Calculated properties

r²SCAN gives calcium silver cadmium arsenide (Ca2AgCd3As4) (space group Pm, monoclinic) a unit cell volume (10 atoms) of 237.1 Å³.
r²SCAN predicts that cesium tin iodide (space group Pmmm, orthorhombic) has a unit cell volume (5 atoms) of 235.3 Å³.
PET-OMat-S (machine-learned potential) gives GaAlInB2N5 (space group Cm, monoclinic) a unit cell volume of 192.5 Å³ and a number of atoms in the cell of 20.
GGA-PBEsol predicts that MoWCr2Si8 (space group P-1) has a unit cell volume of 150.2 Å³ and a number of formula units Z of 1.